Simulation summary

rhombohedral Li₂CaCu₂As₂ (R3̄m, No. 166) was studied in r2SCAN meta-GGA, where its total magnetic moment equals 0.00 μB per formula unit. monoclinic Sc₂Mn₃Co (C2/m, No. 12) was studied in r2SCAN meta-GGA, where its magnetic moment equals 2.36 μB/formula unit. CuAl₂O₄ spinel was studied in B3LYP (remark: in its own antiferromagnetic order), where its total magnetic moment equals 0.00 μB per formula unit. Within GGA-PBE, tetragonal UPSe (P4/nmm, No. 129) is found to have a magnetic moment of 2.26 μB per formula unit. trigonal RhCu₂ (P3̄m1, No. 164) was studied in vdW-DF-cx, where its magnetic moment equals 0.00 μB per formula unit. Within r2SCAN+U+rVV10, TiNbV2O9F (P4/n) is found to have a net moment per formula unit of 0.00 μB. hexagonal NdAu₂Al₃ (P6/mmm, No. 191) was studied in r2SCAN meta-GGA (remark: 4f moments left out), where its magnetic moment equals 0.00 μB/formula unit. Within r2SCAN+U, monoclinic Mg₂VWO₆ (P2₁/c, No. 14) is found to have a net moment per formula unit of 0.00 μB. Ag2SnCl4 (I4/mmm) was studied in r2SCAN+rVV10, where its magnetic moment per formula unit equals 0.00 μB. orthorhombic V₅Ru₆Pt (Immm, No. 71) was studied in r2SCAN meta-GGA, where its total magnetic moment per formula unit equals 0.00 μ_B. Within HSE06 hybrid DFT, cubic Cu₂MoO₄ (Pn3̄m, No. 224) is found to have a net moment of 0.00 μB/formula unit. Within revPBE, cubic VFe₃N (Pm3̄m, No. 221) (remark: doubtful; another spin order may be lower) is found to have a net magnetic moment of 3.44 μB/formula unit. Within r2SCANh, rhombohedral RbLi₃TiS₄ (R3m, No. 160) is found to have a magnetic moment per formula unit of 0.00 μB. monoclinic SnSiTe₂ (Pm, No. 6) was studied in r2SCAN+rVV10, where its magnetic moment equals 0.00 μB/formula unit. Within r2SCAN meta-GGA, HgZnSe2 (R3m) is found to have a total magnetic moment per formula unit of 0.00 μB. orthorhombic Ti₃VO₈ (Immm, No. 71) was studied in GAM (remark: another spin order may be lower), where its total spin moment equals 1.00 μB/formula unit. orthorhombic Ta₂IrCo₃Ni₂ (Cmmm, No. 65) was studied in HSE06 hybrid DFT (remark: another spin order may be lower), where its total magnetic moment equals 1.95 μB per formula unit. trigonal YPdTe₂ (P3̄m1, No. 164) was studied in r2SCAN+rVV10, where its total magnetic moment per formula unit equals 0.00 μ_B. tetragonal Fe₂IrAl₃ (P4/mmm, No. 123) was studied in mBEEF (remark: other calculations of this phase find no net moment), where its net moment per formula unit equals 0.95 μB. FeCo2Ga (Fm-3m) was studied in DFT-LDA, where its magnetic moment equals 4.92 μB per formula unit. Within GGA-PBE, orthorhombic Ca₅Cr₂Sb₆ (Pbam, No. 55) is found to have a total magnetic moment per formula unit of 0.00 μB. Ni2In-type MnFeGe (P63/mmc) was studied in GGA-PBEsol (remark: other calculations of this phase find no net moment), where its total magnetic moment per formula unit equals 2.71 μB. monoclinic HfMo₂IrO₈ (C2/m, No. 12) was studied in GGA-PBE (remark: another spin order may be lower), where its total spin moment equals 2.91 μB per formula unit. tetragonal FeIr₂Al₃ (P4/mmm, No. 123) was studied in r2SCAN meta-GGA, where its total magnetic moment per formula unit equals 0.11 μB.